r²SCAN gives Bi2Pd3RhO8 (space group No. 2) a net magnetization of 0.00 μB per atom.

PET-OMat-S (machine-learned potential) predicts that CoNi2Cd (space group No. 123) has a V/N of 13.0 Å³/atom.

r2SCAN+rVV10 gives LaCrC (space group No. 129) a worst-axis ρ0λ of 44.1 ×10⁻¹⁶ Ω m².

r2SCAN+rVV10 with HSE06 band edges gives the HfZrO4 (102) (P2_1) [ferroelectric hafnia (210)]/CuGaS2 (101) (I-42d) heterojunction a valence band offset Ev(HfZrO4) − Ev(CuGaS2) of -3.22 eV and a conduction band offset Ec(HfZrO4) − Ec(CuGaS2) of 0.315 eV.

r²SCAN predicts that MoMn4Ru (space group No. 216) has a reflectivity at 450 nm of 61 %, a reflectivity at 550 nm of 58 %, a reflectivity at 633 nm of 59 % and a reflectivity at 650 nm of 59 %.

LDA gives TaNbMo8 (space group No. 65) ((001) biaxial strain, ε = +2%) (remark: doubtful) an electronic DOS in a window of about ±0.2 eV centered on the Fermi energy of 0.519 states/eV per atom.

r²SCAN predicts that BeSiSb2 (space group No. 122) has a Kurtz–Perry effective second-harmonic generation coefficient dKP of 42.3 pm/V, a d_max for E(2ω) ∥ E(ω) of 57.8 pm/V and a Miller's rule coefficient Δ of 0.031 pm/V.

r²SCAN gives Fe2CoAl2B2 (space group No. 65) (remark: the magnetic order is undecided) a net magnetization of 0.00 μB per atom.